Simulation summary

r²SCAN gives K₃FeNp₂O₉ (space group P3̄m1, no. 164) a hole mass (in the ab plane) of 17 m_e.

r2SCAN+U predicts that orthorhombic perovskite NaFeF₃ has a hole mass (along b) of 42 m_e.

r2SCAN+rVV10 predicts that ZnIn₂TeSe₃ (space group P1, no. 1) has a hole mass (at 6° from [11−1]) of 0.17 m_e, a hole mass (at 19° from [111]) of 1.1 m_e and a hole mass (at 19° from [1−10]) of 2.8 m_e.

r2SCAN+U gives KNaVO₃ (space group C2/c, no. 15) a hole mass (at 7° from [10−1]) of 3.3 m_e and a hole mass (at 4° from [101]) of 6.5 m_e.